Simulation summary

Ba₂Zr₁₀Sb₂N₅ in I4̄m2, no. 119 | r²SCAN | unit-cell volume (38 atoms): 776.3 Å³
RuMo₃N₄ in P6̄m2, no. 187 | r²SCAN | unit-cell volume (Z = 1): 80.62 Å³ | volume per atom: 10.08 Å³
hafnium germanate in P4̄m2, no. 115 | PBE+U | unit-cell volume: 65.61 Å³ | number of formula units Z: 1
SrZn₂AsSb in P3m1, no. 156 | GGA-PBEsol | unit-cell volume (Z = 1): 120.8 Å³
BaPd₂Ga₂ in Fddd, no. 70 | GGA-PBEsol | unit-cell volume: 877.6 Å³ | number of atoms in the cell: 40
Cs₂KSnBr₆ in I4/m, no. 87 | r2SCAN+rVV10 | unit-cell volume: 768.8 Å³ | number of formula units Z: 2
Na₃WO₃F₃ in R3, no. 146 | r²SCAN | unit-cell volume (hexagonal axes, Z = 3): 395.3 Å³
Mn₂HfSe₄ in P2/c, no. 13 | r2SCAN+rVV10 | unit-cell volume (14 atoms): 304.9 Å³ | volume per atom: 21.78 Å³
Fr3KCl4 in Cmmm | PET-MAD-S 1.6+D3(BJ) (machine-learned potential) | unit-cell volume (16 atoms): 653.6 Å³
Ti₄S₂Se₅Te in P3m1, no. 156 | rev-vdW-DF2 | unit-cell volume (12 atoms): 257.8 Å³
LiGe₁₀MoTe₈Se₄ in Cm, no. 8 | r2SCAN+rVV10 | unit-cell volume (Z = 4): 2416 Å³ | volume per atom: 25.17 Å³
Cr₃GaN in P4̄m2, no. 115 | r²SCAN | unit-cell volume: 62.70 Å³ | number of atoms in the cell: 5 | volume per atom: 12.54 Å³
gray antimony (Sb) | r2SCAN+D3(BJ) | unit-cell volume (hexagonal axes): 183.8 Å³ | number of atoms in the cell: 6
KYSTe in R3m, no. 160 | PET-MAD-S 1.6 (machine-learned potential) | unit-cell volume (hexagonal axes): 365.0 Å³ | number of atoms in the cell: 12
AlPaBr₈ in P1, no. 1 | r²SCAN | unit-cell volume: 363.5 Å³ | number of atoms in the cell: 10 | volume per atom: 36.35 Å³
NiSnSb₂S₆ in P2₁/c, no. 14 | r2SCAN+rVV10 | unit-cell volume (Z = 4): 858.4 Å³